Simulation summary

Bi2AlIn [Amm2, orthorhombic] by GGA-PBEsol => unit-cell volume 217.7 Å³, number of formula units Z 2, volume per atom 27.21 Å³
AuSeH [P-1, triclinic] by r2SCAN+rVV10 => conventional cell volume 126.2 Å³, number of atoms in the cell 6